Simulation summary

Formula & Space group & Theory & Result \\
\hline
RbNaLiAlAs$_2$ & Pbcm & HSE06+D3 & unit cell volume (Z = 4) 524.6 Å³; volume per atom 21.86 Å³ \\
ErPaMoO6 & P42nm & r²SCAN & unit cell volume 247.0 Å³; number of atoms in the cell 18; volume per atom 13.72 Å³ \\
MgCuHfO$_4$ & Imma & r²SCAN & unit cell volume (28 atoms) 319.9 Å³ \\
TiNb$_3$ & Fm-3m & MACE-MPA-0 (machine-learned potential) & unit cell volume 288.1 Å³; number of formula units Z 4 \\
Sc$_2$MnFeO$_6$ & R3 & PET-OMat-S (machine-learned potential) & unit cell volume (hexagonal axes, Z = 3) 337.5 Å³ \\
BaLaNi$_2$Sb$_2$ & P-3m1 & HSE & unit cell volume 154.5 Å³; number of atoms in the cell 6 \\
CaPbTl$_2$Se$_2$Br$_2$ & R3m & rev-vdW-DF2 & unit cell volume (hexagonal axes, Z = 3) 768.4 Å³ \\
ZrNb$_2$W$_3$ & P4/mmm & GGA-PBEsol & unit cell volume (6 atoms) 102.3 Å³ \\